Compound & Symmetry & System & Functional & Lowest optical phonon at the zone centre (negative if imaginary) [cm⁻¹] \\
\hline
C$_5$Si$_3$Ta$_2$ & P3m1 & -0.75% uniaxial strain parallel to [0001] & SevenNet-l3i5 (machine-learned potential) & 50.17 \\